BiTe [F-43m] / OFR2 / unit cell volume (Z = 4): 358.7 Å³ / volume per atom: 44.83 Å³
hcp cadmium metal / PET-MAD-S 1.6 (machine-learned potential) (remark: doubtful: it relaxed to a cell whose proportions differ from the given one's by over 8%) / volume of the unit cell: 44.54 Å³ / number of atoms in the cell: 2
monoclinic CdZn3Se2Te2 [#6] / PBEsol / conventional cell volume: 211.2 Å³ / number of formula units Z: 1 / volume per atom: 26.39 Å³
orthorhombic Cs2HgClBr3 [#71] / LDA / unit cell volume: 495.5 Å³ / number of atoms in the cell: 14
hexagonal CsSrCu4Si2 [#194] / r2SCAN+rVV10 / volume of the unit cell (16 atoms): 344.0 Å³ / volume per atom: 21.50 Å³
monoclinic CuTi2O2(PO4)2 [#14] / r2SCAN / unit cell volume: 352.2 Å³ / number of atoms in the cell: 30 / volume per atom: 11.74 Å³
orthorhombic LuCl2F [#71] / optB86b-vdW / unit cell volume: 191.1 Å³ / number of atoms in the cell: 8
cubic Zr6In2N [#225] / rev-vdW-DF2 / volume of the unit cell (Z = 4): 724.3 Å³ / volume per atom: 20.12 Å³